Simulation summary

Sr4Ti3O10 (space group I4/mmm), Na on Sr's site | the study of a defect (r²SCAN, against HSE06's band edges) | dopant's formation energy in mid-gap 0.28 eV
ZnGaAlGeN4 (space group I-4), Be_Al defect | the study of a defect (r²SCAN, against HSE06's band edges, with one trapped carrier's self-interaction removed) | dopant's formation energy in mid-gap 1.35 eV